Simulation summary

According to r²SCAN, a dilute solid solution of gold in orthorhombic Ta3S2 (tantalum sulfide) (#39) (remark: it replaces S) has a ΔH_sol at saturation of 1.37 eV and a ΔV on adding the solute of 0.3 Å³ per solute atom.
At the r2SCAN+rVV10 level, monoclinic NaIrCl4 (sodium iridium chloride) (#12) shows an E_above_hull of 48 meV/atom, a cohesive energy Ec of 3.51 eV atom⁻¹, a D_calc of 4.47 g/cm3 and a formation energy E_f calculated with spin–orbit coupling (SOC) of -1.189 eV atom⁻¹.
At the HSE level, AgCuAlInS4 (I-4) shows a heat of formation of -0.74 eV atom⁻¹.
At the r²SCAN level, monoclinic CuHfO3 (copper hafnium oxide) (#4) shows a heat of formation of -2.53 eV atom⁻¹.
At the r²SCAN level, orthorhombic Sc-Pd compound Sc3Pd5 (#65) shows a cell volume per atom of 16.8 Å³/atom.
At the HSE06 + spin-orbit coupling level, alpha-PbO (P4/nmm) shows an intrinsic Seebeck coefficient at 900 K of -628 μV/K.
According to AM05, R-phase BiFeO3 (-2% biaxial strain in the (10-10) plane) has a net magnetization of 0.00 μB/atom. Measurements on BiFeO3 (perovskite) find a saturation moment per atom of 0.01 μB (in a saturating field, 5 K, weak ferromagnetism of canted antiferromagnet, epitaxial film, SQUID magnetometry).
At the r²SCAN level, rhombohedral Zn-Ga-Al compound Zn4Ga2Al (#166) shows an interband imaginary permittivity ε″ at 0.5 eV of 84, an interband imaginary permittivity ε″ at 0.75 eV of 129, an interband imaginary permittivity ε″ at 1 eV of 102, an interband imaginary permittivity ε″ at 1.25 eV of 67, an interband imaginary permittivity ε″ at 1.5 eV of 46 and an interband imaginary permittivity ε″ at 2 eV of 25.